First-principles data

La3P8Ru8 (P4/mmm, no. 123) | r²SCAN | electric field gradient V_zz at Ru 5.57 ×10²¹ V/m² | (V_xx − V_yy)/V_zz at the Ru site 0.19 | magnitude of e²qQ/h at the Ru site 61.9 MHz | highest nuclear quadrupole resonance frequency of ruthenium 18.4 MHz
MgPd4Sn2Y (R-3m, no. 166) | r²SCAN | ΔE_f -0.76 eV/atom
ErGe2Mn2 (I4/mmm, no. 139), (100) face, d_slab = 3.9 Å | PBEsol+DMFT | highest long-lived on-site d-electron moment in the paramagnetic (PM) phase 3.086 μB | instantaneous d-shell moment (maximum over sites) 3.337 μB
zinc blende AlSb, (111) plane strained biaxially by -2% | TASK | calculated band gap 1.95 eV; vs measured: unstrained AlSb (zincblende, F-43m): band gap = 1.6 eV (0 K)
C16H6Cu2N16 (P21/c) | r²SCAN+rVV10 | hole effective mass along the c axis 22 mₑ | effective hole mass parallel to b 34 mₑ | hole effective mass perpendicular to the bc plane 38 mₑ
Ag2LiO4Pu (P2/m, no. 10) | r²SCAN+U | net spin moment 0.00 Bohr magnetons per atom
Al2CuFe (P4/mmm, no. 123) | r²SCAN | 3d-projected electron count per Fe site in the occupied bands 7.0 | occupied Fe 3d band center relative to the Fermi level -2.11 eV | 3d-projected electron count per Cu site in the occupied bands 9.7 | occupied Cu 3d band center relative to the Fermi level -4.26 eV | 3p-projected electron count per Al site in the occupied bands 2.5 | occupied Al 3p band center relative to the Fermi level -4.39 eV
chalcopyrite BCuS2, Sn_B defect | the study of a defect in HSE06 (with r²SCAN's lattice and size correction) | Sn donor level below the conduction band minimum (HSE06) 0.82 eV | HSE06 acceptor ionisation energy of the defect, measured from the top of the valence band 2.07 eV | deepest defect level from the nearest band edge (HSE06) 0.82 eV
AuF6Sr (C2/m, no. 12) | r²SCAN | electric field gradient V_zz at Sr -3.76 ×10²¹ V/m² | (V_xx − V_yy)/V_zz at the Sr site 0.68 | magnitude of e²qQ/h at the Sr site 27.8 MHz | highest nuclear quadrupole resonance frequency of strontium 4.45 MHz
CaCl6Cu2Rb2 (C2/m, no. 12) | r²SCAN+rVV10 | magnitude of e²qQ/h at the Ca site 0.901 MHz | highest nuclear quadrupole resonance frequency of calcium 0.186 MHz | electric field gradient V_zz at Cu 12.0 ×10²¹ V/m² | (V_xx − V_yy)/V_zz at the Cu site 0.02 | magnitude of e²qQ/h at the Cu site 64.0 MHz | highest nuclear quadrupole resonance frequency of copper 32.0 MHz
As5BrSr8 (I-4, no. 82) | r²SCAN+rVV10 | bulk modulus B 38 GPa
La2ScAlO6 (P21/c), N on O's site, site 4e at 0.33 0.23 0.04, in the growth that favours it most | r²SCAN with HSE06 band edges (remark: further charges may be stable) | formation energy E_f of the defect with charge +3 for a Fermi level at the top of the valence band -2.04 eV | formation energy E_f of the defect with charge 0 for a Fermi level at the top of the valence band 2.04 eV | formation energy E_f of the defect with charge -1 for a Fermi level at the top of the valence band 4.14 eV